Computed values

With r²SCAN with HSE06 band edges, we obtain for indium at the tin position in ZrNiSn half-Heusler a (0/−) acceptor level above the valence band of 0.03 eV and a (0/−) acceptor level below the conduction band of 0.55 eV. With r²SCAN+rVV10, we obtain for CuBSe<sub>2</sub>(101) [I-42d] on top of TlF(100) [Pbcm] an interfacial work of separation of 0.38 J/m^2, a shortest nearest-neighbor distance across the interface of 2.64 Å and a potential step due to the interface dipole of 0.49 eV. Calculations on Ga<sub>3</sub>B<sub>5</sub>N<sub>5</sub>P<sub>3</sub> (P3m1, No. 156) with r²SCAN+D3(BJ) yield a formation energy per atom of 0.00 eV per atom. Calculations on ScZr<sub>2</sub>Pd (I4/mmm, No. 139) with r²SCAN yield a Sc-site V<sub>zz</sub> of 1.25 ×10²¹ V/m², a η of the EFG at Sc of 0.00, a Sc NQCC (absolute value) of 6.63 MHz, a highest nuclear quadrupole resonance frequency of scandium of 1.42 MHz, a Pd-site V<sub>zz</sub> of -5.02 ×10²¹ V/m² and a η of the EFG at Pd of 0.00. Calculations on C<sub>11</sub>H<sub>10</sub>BF<sub>2</sub>IN<sub>2</sub> (P-1, No. 2) with r²SCAN+rVV10 shifted to the HSE06 gap yield a long-wavelength index of refraction of 1.99, a high-frequency dielectric constant of 3.97, a n(589 nm) of 2.44, a long-wavelength birefringence of 0.838, a Δn at 589 nm of 1.724 and a threshold energy for direct absorption of 1 per micrometer of 2.40 eV. Calculations on a neutral Cr interstitial in FrCrN2 (Fd-3m) (32-atom cell) with rVV10 yield a mean density of states in a window of roughly ±0.4 eV centred on E<sub>F</sub> of 0.455 states/eV per atom, a spin polarization near the Fermi level of -1.32 %, a total magnetization of the cell of 2.756 μB and a maximum local spin moment of 2.891 μB. With r²SCAN, we obtain for Ag<sub>3</sub>AlGa<sub>2</sub>Se<sub>6</sub> (P31m, No. 157) a direction-averaged hole mass m<sub>h</sub> (harmonic mean) of 0.464 m0. With r²SCAN+rVV10, we obtain for V4S9Br4 (P4/nmm) (at 300 K) a frequency ω at which the normalized cumulative κ<sub>L</sub> of 100 nm grains reaches 50% of 41 cm^-1 and a frequency ω at which the normalized cumulative κ<sub>L</sub> of 100 nm grains reaches 90% of 104 cm^-1. With HSE06 + SOC, we obtain for electron carriers in layered perovskite Sr<sub>2</sub>Nb<sub>2</sub>O<sub>7</sub> (Cmc2<sub>1</sub>, No. 36) a S (300 K, doping 1e+18 cm⁻³) of -536 μV/K, a S (300 K, doping 1e+19 cm⁻³) of -339 μV/K, a S (300 K, doping 1e+20 cm⁻³) of -155 μV/K and a S (300 K, doping 1e+21 cm⁻³) of -62 μV/K. With PET-MAD-S 1.6 (machine-learned potential), we obtain for GaAl2B2As5 (R3m) a bulk modulus of 86 GPa. Calculations on NiSb3(PO4)6 (R3) with r²SCAN+U yield an n-type DOS effective mass of 9.5 m0, an effective density of states in the conduction band at room temperature of 7.4e+20 cm^-3, an energy distance to the next-lowest conduction band with the same spin orientation of 1.69 eV, an exchange splitting between the conduction band minima of the two spin channels of 2.69 eV, an effective mass of holes of 24 m0 and a m*<sub>DOS</sub>,h of 18 m0. With r²SCAN, we obtain for LaCu6 (P21/c) an elastic constant C<sub>11</sub> of 139 GPa, an elastic constant C<sub>12</sub> of 72.2 GPa, an elastic constant C<sub>13</sub> of 97.7 GPa, an elastic constant C<sub>22</sub> of 171 GPa, an elastic constant C<sub>23</sub> of 74.9 GPa and an elastic constant C<sub>33</sub> of 155 GPa. With r²SCAN+rVV10, we obtain for CaSnI4 (C2/m) a cell volume per atom of 40.5 Å³ per atom. Calculations on SrAl3 (Cmcm) with r²SCAN yield a crystallographic density D<sub>x</sub> of 2.91 g cm⁻³, a signed distance to the hull of all other phases (positive above) of 9 meV/atom, a cohesion energy of 3.41 eV per atom and an electronic density of states at the Fermi level N(E<sub>F</sub>) of 0.36 per eV per atom. Calculations on Ca3Y2UN6 (C2/m) with r²SCAN yield a splitting of the top two valence bands of 0.00 eV. Calculations on V<sub>3</sub>B<sub>4</sub>(112) [Immm] on top of CaMg<sub>2</sub>Bi<sub>2</sub>(0001) [P-3m1] with r²SCAN+rVV10 (remark: this method failed a lab check: work of separation) yield an interfacial work of separation of 1.50 J/m^2. Calculations on the Y<sub>2</sub>PtSi<sub>3</sub> (0001) surface (P6/mmm, No. 191) (outermost layer 2 Y, subsurface PtSi<sub>3</sub>) with r²SCAN yield an electron work function of 3.72 eV. With r²SCAN+rVV10, we obtain for Mn<sub>2</sub>Ga<sub>2</sub>S<sub>5</sub> (P-3m1, No. 164) a one-dimensional rms displacement of Mn atoms at 298 K of 0.123 Å, a one-dimensional rms displacement of Ga atoms at 298 K of 0.102 Å and a one-dimensional rms displacement of S atoms at 298 K of 0.105 Å. With evGW@r²SCAN, we obtain for CaAg<sub>2</sub>S<sub>2</sub> (P-3m1, No. 164) (at 5 GPa) a theoretical bandgap energy of 2.22 eV. Calculations on Sc<sub>3</sub>Pd<sub>2</sub>Ni (P4/mmm, No. 123) with LDA yield a cell volume per atom of 16.2 Å³ per atom. Calculations on RaLa<sub>3</sub>Ni<sub>2</sub>O<sub>8</sub> (Amm2, No. 38) with r²SCAN+U yield a hole effective mass along [001] of 0.99 m0, a hole effective mass along b of 1.1 m0 and an effective mass of holes in the a direction of 5.8 m0. With r²SCAN+rVV10, we obtain for Tl<sub>3</sub>Bi<sub>3</sub>PuS<sub>8</sub> (R-3m, No. 166) a Tl-site V<sub>zz</sub> of -7.62 ×10²¹ V/m², a η of the EFG at Tl of 0.13, a Bi-site V<sub>zz</sub> of 5.31 ×10²¹ V/m², a η of the EFG at Bi of 0.94, a Bi NQCC (absolute value) of 54.2 MHz and a highest nuclear quadrupole resonance frequency of bismuth of 8.34 MHz. Calculations on Bi2Se3 (R-3c) with r²SCAN+D4 yield a min. optical phonon freq. at Γ (imag. as negative) of 30.88 cm^-1. Calculations on Ga<sub>4</sub>PAsSb<sub>2</sub> (Amm2, No. 38) (at 1 GPa) with WC yield a cell volume per atom of 24.9 Å³ per atom. With r²SCAN+rVV10, we obtain for CH<sub>4</sub>LiN<sub>3</sub> (P2<sub>1</sub>/c, No. 14) an electron effective mass parallel to the layers of 0.74 m0, an n-type DOS effective mass of 0.98 m0, an effective density of states in the conduction band at room temperature of 2.4e+19 cm^-3, an energy distance from the lowest conduction band to the next of 0.47 eV, an effective mass of holes of 6.9 m0 and an effective hole mass in the layer plane of 7.3 m0. Calculations on CuNi<sub>2</sub>O<sub>4</sub> (Fd-3m, No. 227) with r²SCAN+U yield a theoretical band gap of the insulating spin channel of 3.19 eV. Calculations on Ce<sub>4</sub>S<sub>3</sub>Cl (Cmmm, No. 65) with r²SCAN yield a shortest Ce–S distance of 2.82 Å and a shortest Ce–Cl distance of 2.98 Å. Calculations on Y3BSe6 (Cmc21) with r²SCAN+rVV10 yield a hull distance of 71 meV/atom, a cohesion energy of 5.19 eV per atom and a crystallographic density D<sub>x</sub> of 5.12 g cm⁻³. Calculations on Cs<sub>2</sub>PdF<sub>6</sub> (Fm-3m, No. 225) with r²SCAN yield a low-frequency dielectric constant of 4.9. With r²SCAN+rVV10, we obtain for C<sub>7</sub>H<sub>12</sub>O<sub>10</sub>SZn (Cc, No. 9) an elastic constant C<sub>46</sub> of 1.2 GPa. Calculations on WRu3 (Pm-3m) with N12 yield a mean density of states in a window of roughly ±0.2 eV centred on E<sub>F</sub> of 0.917 states/eV per atom and a mean Fermi speed of 4.824 10⁵ m/s. Calculations on Na<sub>3</sub>PtGa<sub>3</sub>O<sub>8</sub> (R-3m, No. 166) with r²SCAN yield a formation energy per atom of -1.80 eV per atom.